DFT results

Q: What does PET-OMat-S (machine-learned potential) give for RhPdBi4 (P4/mmm)?
A: The unit-cell volume (Z = 1) is 156.9 Å³.

Q: What does PBE+U give for Pb3Fe2CrO8 (P21)?
A: The volume of the conventional unit cell is 385.3 Å³ and the number of atoms in the cell is 28.

Q: What does PBE give for Zn3WS6 (Fm-3m)?
A: The conventional cell volume (40 atoms) is 856.3 Å³ and the volume per atom is 21.41 Å³.

Task: estimate the PET-OMAD-S (machine-learned potential) result for Pb2HgSnSe4 (P2/m).
Answer: unit cell volume 210.8 Å³ and number of formula units Z 1